Task: estimate the r²SCAN result for a (011)-oriented Pb6CdTeO10 surface (C2221, no. 20) (top layer 2 Pb (out of Pb2O2), then 2 O (out of Pb2O2) and PbO).
Answer: surface formation energy 0.42 J/m^2

Q: What does r²SCAN+rVV10 give for the (1-12) surface of Sr16Ge3As2Te7 (P1) (remark: may be polar)?
A: The surface formation energy is 0.70 J/m^2.